Computed values

[DFT-r2SCAN] Ni13In9 with antimony occupying 2 out of 9 indium sites: (V_compound − V_elements)/V_elements = -16.99 %, enthalpy of formation from the elements = -0.1544 eV/atom, formation energy relative to competing phases = 0.0335 eV/atom
[DFT-r2SCAN] hexagonal Ba-Ag compound BaAg2 (P6/mmm, No. 191): constant-volume heat capacity at 50 K = 49.5 J/(mol K), constant-volume heat capacity at 100 K = 66.6 J/(mol K), constant-volume heat capacity at 200 K = 72.6 J/(mol K), constant-volume heat capacity at 298 K = 73.8 J/(mol K), constant-volume heat capacity at 600 K = 74.7 J/(mol K), constant-volume heat capacity at 1000 K = 74.7 J/(mol K)
[r²SCAN+rVV10] tetragonal Ca-Sc-Bi compound CaScBi (I4/mmm, No. 139): energy above the hull (EAH) = 0.0 meV/atom, cohesive energy per atom = 3.83 eV per atom, electronic density of states at the Fermi level N(EF) = 0.46 per eV per atom, γ_band = 3.27 mJ/(mol K²), mass density = 5.69 g/cm3, spin-orbit-corrected formation energy per atom = -0.809 eV per atom
[DFT-r2SCAN] tetragonal strontium lanthanum vanadium oxide SrLa3V4O16 (P-4m2, No. 115): energy above the hull (EAH) = 65 meV/atom, cohesive energy per atom = 6.33 eV per atom, electronic density of states at the Fermi level N(EF) = 0.39 per eV per atom, γ_band = 22.1 mJ/(mol K²), mass density = 4.35 g/cm3
[PBEsol+DMFT] cubic Mo-Co-Al compound MoCo2Al (Fm-3m, No. 225): Sommerfeld parameter γ = 49.68 mJ/(mol K²)
[DFT-r2SCAN] monoclinic Na2Ca3B5O18S2H2Cl (C2/c, No. 15): vibrational entropy at 50 K = 36 J/(mol K), vibrational entropy at 100 K = 139 J/(mol K), vibrational entropy at 200 K = 343 J/(mol K), vibrational entropy at 298 K = 518 J/(mol K), vibrational entropy at 600 K = 927 J/(mol K), vibrational entropy at 1000 K = 1297 J/(mol K)
[DFT-r2SCAN] monoclinic Ti4CN (P2_1/c, No. 14): energy above the hull (EAH) = 0.0 meV/atom, cohesive energy per atom = 6.30 eV per atom, electronic density of states at the Fermi level N(EF) = 0.53 per eV per atom, γ_band = 7.44 mJ/(mol K²), mass density = 4.74 g/cm3
[DFT-r2SCAN] kesterite-type ZnAg2GeS4: constant-volume heat capacity at 50 K = 66.4 J/(mol K), constant-volume heat capacity at 100 K = 115.2 J/(mol K), constant-volume heat capacity at 200 K = 164.8 J/(mol K), constant-volume heat capacity at 298 K = 182.4 J/(mol K), constant-volume heat capacity at 600 K = 195.2 J/(mol K), constant-volume heat capacity at 1000 K = 197.6 J/(mol K)